[hybrid DFT (HSE06)] CsLiMgO2 in C2/m, #12: conventional cell volume = 307.9 Å³, number of atoms in the cell = 20
[DFT (r2SCAN)] NiRhSn4 in P4/mmm, #123: conventional cell volume (6 atoms) = 123.7 Å³
[DFT-PBE] Ga2InAs3 in P3m1, #156: conventional cell volume (6 atoms) = 154.4 Å³, volume per atom = 25.73 Å³
[SevenNet-0 (machine-learned potential)] Sc2Ru3Pt in R-3m, #166: conventional cell volume (hexagonal axes) = 303.6 Å³, number of atoms in the cell = 18
[DFT (r2SCAN)] Sn3C3Si2 in P3m1: conventional cell volume (Z = 1) = 134.2 Å³
[rVV10] W7Ru in P-4m2: conventional cell volume = 132.2 Å³, number of formula units Z = 1, volume per atom = 16.52 Å³
[OFR2] Ni7Zn in Fm-3m, #225: conventional cell volume (32 atoms) = 339.5 Å³
[DFT (r2SCAN)] Ti2ReTc in Fm-3m, #225: conventional cell volume (Z = 4) = 237.8 Å³, volume per atom = 14.86 Å³
[hybrid DFT (HSE06)] KLuNb2O7 in I-4m2, #119: conventional cell volume (22 atoms) = 296.1 Å³
[DFT-PBEsol] In3Ga3As4P2 in P3m1: conventional cell volume (12 atoms) = 293.9 Å³
[hybrid DFT (HSE06)] Ga3Al2AsN2P2 in Cm, #8: conventional cell volume (Z = 2) = 328.6 Å³
[optB86b-vdW] TiF2 in P63/mmc: conventional cell volume (Z = 2) = 69.78 Å³